DFT results

According to r²SCAN, Ra3Ru2O7 [I4/mmm] (remark: the magnetic order is undecided) has a total magnetic moment per atom of 0.36 μ_B/atom. At the r²SCAN level, Y2P [Pnma] shows a total magnetic moment per atom of 0.00 μ_B/atom. According to r2SCAN+rVV10, CdI2-type CoBr2 has a total magnetic moment per atom of 0.00 μ_B/atom. At the r2SCAN+U level, Cs3Li2NpBr9 [P-3m1] shows a total magnetic moment per atom of 0.00 μ_B/atom. According to r²SCAN, Mg6Co2In [Immm] has a total magnetic moment per atom of 0.28 μ_B/atom. At the r2SCAN+U level, alpha′-NaV2O5 shows a total magnetic moment per atom of 0.00 μ_B/atom. At the r²SCAN level, Li4Ti3S8 [R-3m] shows a total magnetic moment per atom of 0.00 μ_B/atom. At the r²SCAN level, Ba3B2Se6 [R-3c] shows a total magnetic moment per atom of 0.00 μ_B/atom. According to HSE, ordered Sr0.2Ca0.8O [C2/m] has a total magnetic moment per atom of 0.00 μ_B/atom. According to r²SCAN, NbMo2O6 [P42/mnm] has a total magnetic moment per atom of 0.00 μ_B/atom. At the r2SCAN+U level, Cs2LiCrO4 [Cc] shows a total magnetic moment per atom of 0.12 μ_B/atom. At the rev-vdW-DF2 level, Ga6SbBr6Cl5 [C2] shows a total magnetic moment per atom of 0.00 μ_B/atom. At the r2SCAN+U+rVV10 level, AgMnH2Cl8 [C2/m] shows a total magnetic moment per atom of 0.00 μ_B/atom. At the r²SCAN level, Ni3Pt4Al2 [C2/m] shows a total magnetic moment per atom of 0.22 μ_B/atom. At the r²SCAN level, Sr3Zn [Pnma] shows a total magnetic moment per atom of 0.04 μ_B/atom. At the r²SCAN level, MoGa2As4 [P-6m2] shows a total magnetic moment per atom of 0.00 μ_B/atom. According to MGGAC, CsCrTe2 [R3m] (at 2 GPa) has a total magnetic moment per atom of 0.75 μ_B/atom. At the r²SCAN level, CaAgF4 [I4/mcm] shows a total magnetic moment per atom of 0.00 μ_B/atom. At the SCAN+rVV10 level, V2Sn3S6Se4 [P3m1] (+3% uniaxial strain along [11-20]) shows a total magnetic moment per atom of 0.14 μ_B/atom. At the r²SCAN level, Hf3Fe8Al [R3m] shows a total magnetic moment per atom of 1.25 μ_B/atom. At the r²SCAN level, Nb5Se4 [I4/m] shows a total magnetic moment per atom of 0.00 μ_B/atom. According to HSEsol, SrSn3Se4 [Pm] has a total magnetic moment per atom of 0.00 μ_B/atom. According to r²SCAN, Sc3Zr3FeSb2 [P-62m] has a total magnetic moment per atom of 0.14 μ_B/atom. According to BEEF-vdW, a (100)-oriented surface of CaMnRuSi2 [I-4m2] (4.0 Å film) has a total magnetic moment per atom of 0.75 μ_B/atom. At the r²SCAN level, Y2Si2O7 [Fd-3m] shows a total magnetic moment per atom of 0.00 μ_B/atom. According to r²SCAN, TiAgF6 [P-1] (+0.5% biaxial strain in the (001) plane) has a total magnetic moment per atom of 0.12 μ_B/atom. At the r²SCAN level, In2Rh3O8 [C2/m] shows a total magnetic moment per atom of 0.08 μ_B/atom. According to r2SCAN+rVV10, ordered CaTe0.75S0.25 [P4/mmm] has a total magnetic moment per atom of 0.00 μ_B/atom. At the r²SCAN level, FeNi3Pt [P-1] shows a total magnetic moment per atom of 1.13 μ_B/atom. According to r²SCAN, CrMn2Zn [P4/mmm] has a total magnetic moment per atom of 1.07 μ_B/atom. According to r2SCAN+rVV10, Zr2PON [P4/nmm] has a total magnetic moment per atom of 0.00 μ_B/atom. At the MS1 level, Ce2GeCl2 [P-3m1] (at 2 GPa) shows a total magnetic moment per atom of 0.40 μ_B/atom.